2H-AuAlO2
functional: GAM
volume of the unit cell (8 atoms): 94.39 Å³

PtPdSn4 [P4/mmm]
functional: PBEsol
volume of the conventional unit cell (6 atoms): 134.5 Å³
volume per atom: 22.41 Å³

Gd3O2F4 [I4/mmm]
functional: SevenNet-0 (machine-learned potential)
volume of the conventional unit cell: 239.1 Å³
number of formula units Z: 2

CaZn2 [Fd-3m]
functional: r2SCAN
conventional cell volume: 470.6 Å³
number of atoms in the cell: 24

Sr2RuH6 [Fm-3m]
functional: PBEsol
conventional cell volume: 426.0 Å³
number of atoms in the cell: 36

YInCu2Te4 [P2/m]
functional: MACE-MPA-0+D3(BJ) (machine-learned potential)
conventional cell volume: 213.9 Å³
number of atoms in the cell: 8
volume per atom: 26.73 Å³

Hf7AlN2 [Fm-3m]
functional: PET-MAD-S 1.6 (machine-learned potential)
volume of the conventional unit cell (Z = 4): 701.4 Å³
volume per atom: 17.54 Å³

bismuth niobate [Cmc2_1]
functional: HSE06
cell volume (Z = 4): 335.3 Å³

In2AlGaO6 [Cm]
functional: PBEsol
volume of the unit cell (20 atoms): 245.3 Å³

sudburyite (palladium antimonide) [P6_3/mmc]
functional: optB88-vdW
conventional cell volume: 84.95 Å³
number of atoms in the cell: 4

CaMg2Ag3 [P4/mmm]
functional: rMS-RPBEl
cell volume (Z = 1): 125.6 Å³

ScCrTaO7 [P-3m1]
functional: r2SCAN+rVV10
cell volume V (20 atoms): 287.0 Å³
volume per atom: 14.35 Å³

LiLuS2 [I4_1/amd]
functional: HSE06
conventional cell volume: 313.5 Å³
number of formula units Z: 4

RbLaS2 [R-3m]
functional: HSE06
unit cell volume (hexagonal axes, Z = 3): 369.0 Å³
volume per atom: 30.75 Å³

VSiC2 [P6_3mc]
functional: PET-OMat-S (machine-learned potential)
unit cell volume (8 atoms): 89.00 Å³
volume per atom: 11.13 Å³

SrSiO3 [P-1]
functional: r2SCAN
cell volume: 425.1 Å³
number of atoms in the cell: 30

Ca4S3O [Pm-3m]
functional: PET-OMAD-S (machine-learned potential)
unit cell volume (8 atoms): 163.7 Å³

ZnFeGe2O6 [C2/c]
functional: HSE06
unit cell volume: 462.4 Å³
number of atoms in the cell: 40

InSn2ON3 [R-3m]
functional: r2SCAN
unit-cell volume (hexagonal axes, 42 atoms): 564.9 Å³

AuInAl [F-43m]
functional: SevenNet-l3i5 (machine-learned potential)
volume of the unit cell: 261.8 Å³
number of formula units Z: 4

Zn2SeSF2 [P1]
functional: PBEsol
unit cell volume (Z = 1): 122.1 Å³

Pb2Zn2SeTe3 [R3m]
functional: PBE
unit cell volume (hexagonal axes): 862.1 Å³
number of formula units Z: 3

AgAuHgSiTe4 [I-4]
functional: LDA
cell volume V: 475.1 Å³
number of formula units Z: 2
volume per atom: 29.69 Å³

CuS4O13 [P-1]
functional: r2SCAN+U+rVV10
unit cell volume (36 atoms): 466.2 Å³
volume per atom: 12.95 Å³

MgPd2In3 [P6/mmm]
functional: HSE06
unit cell volume: 127.9 Å³
number of formula units Z: 1

Fe3Si [Pm-3n]
functional: PET-OMat-S (machine-learned potential)
unit-cell volume: 90.88 Å³
number of atoms in the cell: 8

Ga2In3P2Sb3 [Cm]
functional: PBEsol
unit cell volume: 567.5 Å³
number of formula units Z: 2
volume per atom: 28.38 Å³

Y3Rh2Sb3 [R-3m]
functional: r2SCAN
cell volume V (hexagonal axes): 572.2 Å³
number of atoms in the cell: 24
volume per atom: 23.84 Å³

arsenic(III) fluoride [R3c]
functional: r2SCAN+D4
cell volume V (hexagonal axes): 404.9 Å³
number of formula units Z: 6

nickel indium sulfide thiospinel
functional: AM05
unit cell volume: 1122 Å³
number of formula units Z: 8

half-Heusler ZrPdPb [F-43m]
functional: r2SCAN
conventional cell volume (Z = 4): 266.9 Å³

Au3CuSn4 [P2/m]
functional: PBE
unit cell volume: 181.9 Å³
number of formula units Z: 1
volume per atom: 22.74 Å³